{"compound": "Ca2ScSbO6", "space_group": "P21/c", "system": "Ca vacancy", "method": "r2SCAN with HSE06 band edges", "remark": "further charges may be stable", "number of unpaired electrons per defect of charge +4": 0.00, "number of unpaired electrons per defect of charge +2": 0.00, "number of unpaired electrons per defect of charge -1": 1, "number of unpaired electrons per defect of charge -2": 0.00}
{"compound": "palladium tin selenide PdSnSe₃", "space_group": "C2/m", "system": "n-type carriers", "method": "HSE06 + spin-orbit coupling", "600 K Seebeck coefficient when doped to 1e+18 carriers per cubic centimeter [μV K⁻¹]": -533, "600 K Seebeck coefficient when doped to 1e+19 carriers per cubic centimeter [μV K⁻¹]": -337, "600 K Seebeck coefficient when doped to 1e+20 carriers per cubic centimeter [μV K⁻¹]": -159, "600 K Seebeck coefficient when doped to 1e+21 carriers per cubic centimeter [μV K⁻¹]": -73}
{"compound": "CuMg2AlSe4", "space_group": "I-42m", "system": "Cu vacancy", "method": "r2SCAN with HSE06 band edges", "remark": "further charges may be stable", "number of unpaired electrons per defect of charge 0": 1, "number of unpaired electrons per defect of charge -1": 0.00}
{"compound": "Cl₅Cs₂NaNbO", "space_group": "I4mm", "method": "r²SCAN", "remark": "doubtful: the average over energy may be far from the value at the Fermi level itself, and can even change the other way", "mean density of states in a window of roughly ±0.2 eV centred on E_F [states/eV per atom]": 0.494}
{"compound": "C6H8BKN4", "space_group": "Cmc21", "method": "r2SCAN and r2SCAN+rVV10", "frequency of the highest polar LO mode [cm-1]": 3243}
{"compound": "barium lanthanum tantalum oxide Ba₂LaTaO₆", "space_group": "P2₁/c", "system": "Zr(La)", "method": "r2SCAN with HSE06 band edges", "remark": "further charges may be stable", "number of unpaired electrons per defect of charge +1": 0.00, "number of unpaired electrons per defect of charge 0": 1}
{"compound": "barium calcium silver sulfide Ba₂CaAg₂S₄", "space_group": "C2/m", "system": "(010) surface, film thickness 8.1 Å", "method": "r²SCAN", "calculated band gap [eV]": 1.46}
{"compound": "AsBaF", "space_group": "C2/m", "method": "r2SCAN+rVV10", "V/N [Å³ per atom]": 24.3}
{"compound": "manganese indium boride Mn₂InB₂", "space_group": "Cmmm", "method": "HISS", "remark": "without LO-TO splitting", "highest Γ-point phonon frequency [cm-1]": 922}
{"compound": "SrRu2O6", "space_group": "P-31m", "system": "(0001) surface", "method": "r²SCAN", "surface ionization potential [eV]": 3.52}
{"compound": "Y-Ga compound Y₅Ga₃", "space_group": "P4/ncc", "method": "r²SCAN", "ε_2 at 0.5 eV excluding the intraband (Drude) term": 45, "ε_2 at 0.75 eV excluding the intraband (Drude) term": 41, "ε_2 at 1 eV excluding the intraband (Drude) term": 38, "ε_2 at 1.25 eV excluding the intraband (Drude) term": 35, "ε_2 at 1.5 eV excluding the intraband (Drude) term": 27, "ε_2 at 2 eV excluding the intraband (Drude) term": 11}
{"compound": "B₂Gd₂GeO₈", "space_group": "Pbcn", "method": "r²SCAN", "u_rms(Gd) along a at 298 K [Å]": 0.062, "u_rms(Gd) along b at 298 K [Å]": 0.065, "u_rms of Gd along c at 298 K [Å]": 0.075, "u_rms(Ge) along a at 298 K [Å]": 0.058, "u_rms(Ge) along b at 298 K [Å]": 0.064, "u_rms of Ge along c at 298 K [Å]": 0.067}